Crystal  Space group  Theory  Elastic constant C44 [GPa]  Elastic constant C55 [GPa]  Elastic constant C66 [GPa]  Elastic constant C15 [GPa]  Elastic constant C25 [GPa]  Elastic constant C35 [GPa]
BaCuSi2P3  P21/m  r²SCAN  19.7  31.4  36.5  7.6  4.0  2.7